First-principles data

1. AuSiBi (space group P213): r²SCAN volume of the conventional unit cell 270.0 Å³, number of formula units Z 4, volume per atom 22.50 Å³
2. copper(II) sulfide (space group Pa-3): GGA-PBE volume of the conventional unit cell 259.4 Å³, number of formula units Z 8, volume per atom 16.21 Å³
3. Zr2N2O (space group I4/mmm): GGA-PBEsol volume of the conventional unit cell 175.5 Å³, number of formula units Z 2
4. ScBiAl2O6 (space group R3): MACE-MPA-0 (machine-learned potential) volume of the conventional unit cell (hexagonal axes) 324.2 Å³, number of atoms in the cell 30, volume per atom 10.81 Å³
5. Ce3Ga4Cl (space group I4/mcm): r²SCAN volume of the conventional unit cell (32 atoms) 737.0 Å³
6. W3MnCo4P4 (space group Pm): GGA-PBEsol volume of the conventional unit cell (Z = 1) 139.3 Å³, volume per atom 11.61 Å³
7. Na2YTe2F (space group Cmmm): GGA-PBEsol volume of the conventional unit cell 334.1 Å³, number of atoms in the cell 12
8. CaRh2As2 (space group I4/mmm): r²SCAN volume of the conventional unit cell 180.6 Å³, number of formula units Z 2
9. In5Bi (space group R32): r²SCAN volume of the conventional unit cell (hexagonal axes) 500.0 Å³, number of atoms in the cell 18, volume per atom 27.78 Å³
10. CsTlTcFCl5 (space group P42mc): r2SCAN+SOC volume of the conventional unit cell (Z = 2) 491.6 Å³
11. Mn3Zn2Al (space group Cmmm): PET-OMat-S (machine-learned potential) volume of the conventional unit cell 161.4 Å³, number of formula units Z 2
12. K2NiF4-type Ca2GeO4 (space group I4/mmm): r²SCAN volume of the conventional unit cell 162.9 Å³, number of atoms in the cell 14
13. Y5AgSe4 (space group C2/m): r²SCAN volume of the conventional unit cell 490.0 Å³, number of atoms in the cell 20
14. Li2BeSi (space group F-43m): PET-OMAD-S (machine-learned potential) volume of the conventional unit cell (16 atoms) 185.8 Å³, volume per atom 11.61 Å³
15. coloradoite (mercury telluride): GGA-PBEsol volume of the conventional unit cell 278.0 Å³, number of formula units Z 4, volume per atom 34.75 Å³
16. Pb2BiTaO6 (space group Amm2): GGA-PBEsol volume of the conventional unit cell 332.8 Å³, number of atoms in the cell 20, volume per atom 16.64 Å³